We ran HSE06 hybrid DFT on Ti2Br3Cl5 in P1 (remark: doubtful: it includes the strain energy of another functional's geometry) and found that its energy relative to the composition-weighted average of TiCl4 and TiBr4 in their P2/c forms is 2.108 meV atom⁻¹.